First-principles data

- Sr3Zn2In9 [Immm, No. 71]: r²SCAN lightness (L*) 85, redness (a*) 0.00, CIELAB yellow-blue coordinate b* -2, C*ab 2
- GdAl2 [Fd-3m, No. 227]: r²SCAN lightness (L*) 80, redness (a*) 1, CIELAB yellow-blue coordinate b* 1, C*ab 2
- HoAsSe [Pnma, No. 62]: r²SCAN lightness (L*) 73, redness (a*) -2, CIELAB yellow-blue coordinate b* 13, C*ab 13
- Tc2C [P63/mmc, No. 194]: r²SCAN lightness (L*) 82, redness (a*) -4, CIELAB yellow-blue coordinate b* -2, C*ab 5
- Sc4CoRhCu2 [R-3m, No. 166]: r²SCAN lightness (L*) 74, redness (a*) 3, CIELAB yellow-blue coordinate b* 7, C*ab 8
- Mg4NiBi2 [I4/mcm, No. 140]: r²SCAN lightness (L*) 83, redness (a*) 2, CIELAB yellow-blue coordinate b* 4, C*ab 4
- Sr2Ir4SnGe3 [P-4m2, No. 115]: r²SCAN lightness (L*) 77, redness (a*) 2, CIELAB yellow-blue coordinate b* 2, C*ab 3
- YZnIn [P63mc]: r²SCAN lightness (L*) 77, redness (a*) 3, CIELAB yellow-blue coordinate b* 5, C*ab 6